According to r2SCAN meta-GGA, Ga2TeS2 (I41md) has a per-axis u_rms of S at T = 0 K of 5.2 pm, a per-axis u_rms of S at T = 300 K of 11.1 pm, a per-axis u_rms of Ga at T = 0 K of 4.6 pm, a per-axis u_rms of Ga at T = 300 K of 11.5 pm, a per-axis u_rms of Te at T = 0 K of 4.6 pm and a per-axis u_rms of Te at T = 300 K of 13.7 pm. At the r2SCAN meta-GGA level, Cu3NbSe2S2 (Cmm2) shows a per-axis u_rms of S at T = 0 K of 5.0 pm, a per-axis u_rms of S at T = 300 K of 9.9 pm, a per-axis u_rms of Cu at T = 0 K of 5.1 pm, a per-axis u_rms of Cu at T = 300 K of 12.0 pm, a per-axis u_rms of Se at T = 0 K of 4.3 pm and a per-axis u_rms of Se at T = 300 K of 10.0 pm.